Calculated properties

Q: What does r2SCAN, initial state alone give for ZrTe3 (P21/m) (element: Te)?
A: The mean initial-state Te 3d5/2 core-level binding energy is 571.74 eV and the span of 3d5/2 core-level energies over all tellurium sites without final-state effects is 0.39 eV.